DFT results

V_Ca in orthorhombic MgCa2As2 (Cmc2_1) (under growth conditions most conducive to the defect, on the 4a site at (0, 0.03, 0)) was studied in r2SCAN+rVV10 with HSE06 band edges (remark: further charges may be stable), where its charge-state +2 formation energy (EF at the VB maximum) equals 2.95 eV, its charge-state +1 formation energy (EF at the VB maximum) equals 3.64 eV, its charge-state -1 formation energy (EF at the VB maximum) equals 3.26 eV and its charge-state -2 formation energy (EF at the VB maximum) equals 3.42 eV.

Within r2SCAN with HSE06 band edges, In_Mo in rhombohedral MoIn6O12 (R-3) (in the growth environment that most promotes this defect) is found to have a charge-state 0 formation energy (EF at the VB maximum) of 5.18 eV and a charge-state -3 formation energy (EF at the VB maximum) of 8.24 eV.

Within r2SCAN with HSE06 band edges, interstitial H in Ruddlesden-Popper Ba2ZrO4 (I4/mmm) (in the growth that favours it most) is found to have a charge-state +1 formation energy (EF at the VB maximum) of -1.71 eV and a charge-state -1 formation energy (EF at the VB maximum) of 4.82 eV.

V_K in hexagonal NbKS2 (P6_3/mmc) (in the growth environment that most promotes this defect) was studied in r2SCAN with HSE06 band edges (remark: Its formation energy is below zero at every Fermi level, so either the crystal takes up this defect in bulk, or a competing phase that would limit it isn't listed), where its charge-state 0 formation energy (EF at the VB maximum) equals -0.40 eV and its charge-state -1 formation energy (EF at the VB maximum) equals -0.34 eV.

Sr_Y in double perovskite YSr2SbO6 (in the growth environment that most promotes this defect) was studied in r2SCAN with HSE06 band edges, where its charge-state +1 formation energy (EF at the VB maximum) equals 1.49 eV, its charge-state 0 formation energy (EF at the VB maximum) equals 1.56 eV and its charge-state -1 formation energy (EF at the VB maximum) equals 2.72 eV.

Within r2SCAN with HSE06 band edges, H_i in tetragonal InMg2CuS4 (I-42m) (in the growth environment that most promotes this defect) is found to have a charge-state +1 formation energy (EF at the VB maximum) of 0.29 eV, a charge-state 0 formation energy (EF at the VB maximum) of 2.14 eV and a charge-state -1 formation energy (EF at the VB maximum) of 3.55 eV.

Li_Ca in trigonal CaSr2O3 (P-3m1) (in the growth environment that most promotes this defect) was studied in r2SCAN with HSE06 band edges, where its charge-state +2 formation energy (EF at the VB maximum) equals 1.29 eV, its charge-state 0 formation energy (EF at the VB maximum) equals 1.65 eV and its charge-state -1 formation energy (EF at the VB maximum) equals 2.70 eV.

In_Li in monoclinic In2Li2SiSe6 (Cc) (under growth conditions most conducive to the defect, on the 4a site at (0.21, 0.3, 0.67)) was studied in r2SCAN+rVV10 with HSE06 band edges (remark: further charges may be stable), where its charge-state +2 formation energy (EF at the VB maximum) equals -1.84 eV, its charge-state +1 formation energy (EF at the VB maximum) equals -0.35 eV and its charge-state 0 formation energy (EF at the VB maximum) equals 1.29 eV.

V_O in laurionite-type PbOHI (reservoirs: phases into which the host would decompose) was studied in r2SCAN with HSE06 band edges, where its charge-state +2 formation energy (EF at the VB maximum) equals -1.08 eV, its charge-state 0 formation energy (EF at the VB maximum) equals 1.49 eV, its charge-state -1 formation energy (EF at the VB maximum) equals 4.96 eV and its charge-state -2 formation energy (EF at the VB maximum) equals 8.20 eV.

Si vacancy in Cu2HgSiSe2S2 (Fmm2) (in the growth that favours it most) was studied in r2SCAN with HSE06 band edges, where its charge-state -2 formation energy (EF at the VB maximum) equals 5.21 eV and its charge-state -4 formation energy (EF at the VB maximum) equals 7.70 eV.

S_O in hexagonal PtO2 (P6_3mc) (2b position, fractional coordinates 1/3, 2/3, 0.39, at the chemical potentials of the compound's decomposition products) was studied in r2SCAN+rVV10 with HSE06 band edges, where its charge-state 0 formation energy (EF at the VB maximum) equals 3.42 eV.

Li_Sr in triclinic Ga4Sr3O9 (P-1) (2i, frac. coords. 0.06 0.05 0.19, growth conditions minimizing the defect's E_form) was studied in r2SCAN with HSE06 band edges, where its charge-state +1 formation energy (EF at the VB maximum) equals 2.42 eV, its charge-state 0 formation energy (EF at the VB maximum) equals 2.45 eV and its charge-state -1 formation energy (EF at the VB maximum) equals 4.19 eV.